According to r²SCAN, a neutral F self-interstitial (F_i) in Fr2KAgF6 (Fm-3m, No. 225) (30-atom cell, from the pure elements) has a defect formation energy of 0.50 eV.